HfMo2O8 (hafnium molybdate) in P-3m1, #164 | r2SCAN+rVV10 | electron affinity of an isolated layer 5.27 eV | monolayer thickness excluding van der Waals radii 6.90 Å | layer strain upon isolation from the bulk -0.2 % | interlayer distance in the bulk crystal 5.64 Å | shortest interlayer contact 3.12 Å
TlHgBr3 in P21/m, #11 | r2SCAN+rVV10 | electron affinity of an isolated layer 4.53 eV | monolayer thickness excluding van der Waals radii 7.53 Å | interlayer distance in the bulk crystal 8.46 Å | shortest interlayer contact 3.35 Å